At the r2SCAN+U level, Ba2MnO6Zr (#225) shows a phonon entropy at 50 K of 12 J/(mol K), a phonon entropy at 100 K of 50 J/(mol K), a phonon entropy at 200 K of 137 J/(mol K), a phonon entropy at 298 K of 211 J/(mol K), a phonon entropy at 600 K of 366 J/(mol K) and a phonon entropy at 1000 K of 488 J/(mol K).
According to r2SCAN meta-GGA, Ce2Ga10Pd (#139) has an E_hull of 0.0 meV atom⁻¹, a cohesive energy of 3.66 eV/atom, a total DOS at the Fermi energy of 0.28 per eV per atom, a bare Sommerfeld coefficient of 8.7 mJ/(mol K²) and a theoretical density of 7.19 g/cm³.
According to r2SCAN meta-GGA, AgAtBa2O6 (#148) has an E_hull of 0.0 meV atom⁻¹, a total DOS at the Fermi energy of 0.20 per eV per atom, a bare Sommerfeld coefficient of 4.8 mJ/(mol K²), a theoretical density of 7.28 g/cm³ and a spin-orbit-corrected formation energy per atom of -1.474 eV/atom.
At the r2SCAN meta-GGA level, AlCo2Ge (#123) shows an E_hull of 58 meV atom⁻¹, a cohesive energy of 4.49 eV/atom, a total DOS at the Fermi energy of 0.26 per eV per atom, a bare Sommerfeld coefficient of 2.44 mJ/(mol K²) and a theoretical density of 7.83 g/cm³.
According to r2SCAN meta-GGA, AgLa3 (#123) has an E_hull of 20 meV atom⁻¹, a cohesive energy of 3.78 eV/atom, a total DOS at the Fermi energy of 1.34 per eV per atom, a bare Sommerfeld coefficient of 12.64 mJ/(mol K²) and a theoretical density of 6.75 g/cm³.
According to r2SCAN meta-GGA, B6O12TeZn4 (#217) has a C_v(50 K) of 41 J/(mol K), a C_v(100 K) of 120 J/(mol K), a C_v(200 K) of 239 J/(mol K), a C_v(298 K) of 334 J/(mol K), a C_v(600 K) of 481 J/(mol K) and a C_v(1000 K) of 536 J/(mol K).
According to r2SCAN meta-GGA, B5F3O7Pb (#36) has a phonon entropy at 50 K of 27 J/(mol K), a phonon entropy at 100 K of 74 J/(mol K), a phonon entropy at 200 K of 160 J/(mol K), a phonon entropy at 298 K of 237 J/(mol K), a phonon entropy at 600 K of 429 J/(mol K) and a phonon entropy at 1000 K of 606 J/(mol K).
According to r2SCAN meta-GGA, Am2CoRaS5 (#140) has an E_hull of 14 meV atom⁻¹, a cohesive energy of 4.58 eV/atom, a total DOS at the Fermi energy of 0.71 per eV per atom, a bare Sommerfeld coefficient of 15.03 mJ/(mol K²), a theoretical density of 7.46 g/cm³ and a spin-orbit-corrected formation energy per atom of -1.773 eV/atom.
At the r2SCAN meta-GGA level, LaPd5Sn (#123) shows an E_hull of 64 meV atom⁻¹, a cohesive energy of 4.61 eV/atom, a total DOS at the Fermi energy of 0.17 per eV per atom, a bare Sommerfeld coefficient of 2.73 mJ/(mol K²), a theoretical density of 9.94 g/cm³ and a spin-orbit-corrected formation energy per atom of -0.649 eV/atom.
At the r2SCAN meta-GGA level, Mg2PdRh (#123) shows an E_hull of 0.0 meV atom⁻¹, a cohesive energy of 3.87 eV/atom, a total DOS at the Fermi energy of 0.25 per eV per atom, a bare Sommerfeld coefficient of 2.32 mJ/(mol K²) and a theoretical density of 7.07 g/cm³.
According to r2SCAN meta-GGA, Ca2Ge3Rh4Sb (#115) has an E_hull of 89 meV atom⁻¹, a cohesive energy of 4.77 eV/atom, a total DOS at the Fermi energy of 0.46 per eV per atom, a bare Sommerfeld coefficient of 10.8 mJ/(mol K²), a theoretical density of 7.41 g/cm³ and a spin-orbit-corrected formation energy per atom of -0.752 eV/atom.
At the PET-MAD, harmonic, at constant volume, on a structure that the potential relaxed and DFT didn't level, Ga2In (#166) shows a harmonic heat capacity at 298 K by a learned potential of 72.9 J/(mol K).
At the r2SCAN meta-GGA level, NiAu6Zn12 (R-3m) shows an E_hull of 73 meV atom⁻¹, a cohesive energy of 2.39 eV/atom, a total DOS at the Fermi energy of 0.27 per eV per atom, a bare Sommerfeld coefficient of 12.2 mJ/(mol K²), a theoretical density of 11.24 g/cm³ and a spin-orbit-corrected formation energy per atom of -0.144 eV/atom.
According to r2SCAN+U, MnGe2O6 (P42/mnm) has a C_v(50 K) of 8.1 J/(mol K), a C_v(100 K) of 41.4 J/(mol K), a C_v(200 K) of 108.9 J/(mol K), a C_v(298 K) of 152.1 J/(mol K), a C_v(600 K) of 200.7 J/(mol K) and a C_v(1000 K) of 215.1 J/(mol K).
According to r2SCAN, harmonic, Al2LaZn2 (#139) has a high-to-low edge ratio of the lowest-lying vibrational band gap at the r2SCAN level (1 if no gap opens) of 1.04, a zero-point energy (ZPE) calculated with r2SCAN of 32.3 meV atom⁻¹ and a harmonic vibrational entropy at 298 K from r2SCAN of 162.5 J/(mol K).
At the r2SCAN+rVV10 level, HgI2Y2 (#166) shows an E_hull of 1 meV atom⁻¹, a cohesive energy of 3.61 eV/atom, a total DOS at the Fermi energy of 0.27 per eV per atom, a bare Sommerfeld coefficient of 3.15 mJ/(mol K²), a theoretical density of 6.39 g/cm³ and a spin-orbit-corrected formation energy per atom of -1.170 eV/atom.
At the PBEsol+DMFT level, As2FeHf4Zr2 (#38) ([010] axis strained uniaxially by -2%) shows a γ_el of 23.940 mJ/(mol K²).
At the r2SCAN meta-GGA level, ScPd6Ga (Cmmm) shows an E_hull of 21 meV atom⁻¹, a cohesive energy of 4.60 eV/atom, a total DOS at the Fermi energy of 0.46 per eV per atom, a bare Sommerfeld coefficient of 8.72 mJ/(mol K²) and a theoretical density of 10.29 g/cm³.
According to r2SCAN meta-GGA, Ag2Ba3Ge2 (#12) has an E_hull of 56 meV atom⁻¹, a cohesive energy of 3.28 eV/atom, a total DOS at the Fermi energy of 0.66 per eV per atom, a bare Sommerfeld coefficient of 10.78 mJ/(mol K²) and a theoretical density of 5.72 g/cm³.
At the r2SCAN meta-GGA level, Mg2In3Ga4 (P-1) shows an E_hull of 85 meV atom⁻¹, a cohesive energy of 2.46 eV/atom, a total DOS at the Fermi energy of 0.36 per eV per atom, a bare Sommerfeld coefficient of 7.65 mJ/(mol K²) and a theoretical density of 5.75 g/cm³.
At the a learned potential, harmonic, at constant volume, without any electrons' part, on a structure that the potential relaxed and DFT didn't level, La2Sc2TeSe5 (Amm2) shows a harmonic heat capacity at 298 K by a learned potential of 238 J/(mol K).
According to r2SCAN meta-GGA, As2Zn (#14) has a phonon entropy at 50 K of 11.7 J/(mol K), a phonon entropy at 100 K of 34.8 J/(mol K), a phonon entropy at 200 K of 74.1 J/(mol K), a phonon entropy at 298 K of 101.1 J/(mol K), a phonon entropy at 600 K of 151.5 J/(mol K) and a phonon entropy at 1000 K of 189.6 J/(mol K).
At the PBEsol+DMFT level, CTa2Ti (#65) (constrained to the ZrTa2C lattice) shows a γ_el of 8.884 mJ/(mol K²).
According to r2SCAN meta-GGA, Sr3Pt4Ge4 (Immm) has an E_hull of 36 meV atom⁻¹, a cohesive energy of 4.86 eV/atom, a total DOS at the Fermi energy of 0.39 per eV per atom, a bare Sommerfeld coefficient of 10.2 mJ/(mol K²), a theoretical density of 9.21 g/cm³ and a spin-orbit-corrected formation energy per atom of -0.873 eV/atom.